Task: estimate the r²SCAN, harmonic result for delafossite CuAlO2 (space group R-3m) (element: Cu).
Answer: square root of the one-axis MSD of copper atoms at 298 K calculated with the r²SCAN functional 0.086 Å